First-principles data

crystal; space group; experimental value; method; ΔE_hull [meV per atom]; atomization energy per atom [eV per atom]; ρ_calc [g/cm³]
lanthanum pyrosilicate (La2Si2O7); C2/m; La2Si2O7 (type G (pseudo-orthorhombic, P21/n), P21/c): density = 4.61 g/cm³ (powder, 293 K, pycnometer); r²SCAN; 62; 6.80; 4.58